DFT results

β-brass (CuZn) in Pm$\bar{3}$m, (111) surface plane, terminated by a half-occupied layer of Zn, with Cu beneath; DFT-r2SCAN; work function 4.5 eV
InGaS2 in C2/c, (100) surface, 11.7 Å film; WC; work function 5.1 eV
Zr5MnSb3 in P-62m, (10-11) surface, ending in Zr over Mn; DFT-r2SCAN; work function 3.6 eV
Ag2 Ge1 Hg1 Se2 Te2(001) in Fmm2, terminated by a half-occupied layer of Ag, with 2 Se beneath; r²SCAN+rVV10; work function 5.2 eV
enargite (Cu$_{3}$AsS$_{4}$), (010) surface plane, CuAsS$_{2}$-terminated, with Cu$_{2}$S$_{2}$ beneath; DFT-r2SCAN; work function 5.6 eV
Sc3Ru2Ir in P-3m1, (10-10) surface, 11.7 Å film; MS-PBEl; work function 3.6 eV
SrLa3Cr4O12 in Cm, (001) surface, ending in SrLaO2 over O, Cr2O2 and O; DFT-r2SCAN; work function 2.4 eV
In3 Ni2 Rh1(041) in Cmmm, NM calculation; DFT-r2SCAN; work function 4.4 eV
SrNi2B2 in Cmcm, (110) surface, ending in 2 B over SrNi2; DFT-r2SCAN; work function 3.8 eV
Cu2 V1(101) in I4/mmm, slab thickness = 9.8 Å; MS-PBEl; work function 4.4 eV
Nb1 O1 Y3(111) in Pm$\bar{3}$m; r²SCAN+rVV10; work function 3.8 eV
Ca1 Cu1 Pt1(011) in Imma; r²SCAN+rVV10; work function 3.1 eV
La6 N3 S2 Se1(100) in C2/m, La-terminated, with NSe beneath; DFT-r2SCAN; work function 2.2 eV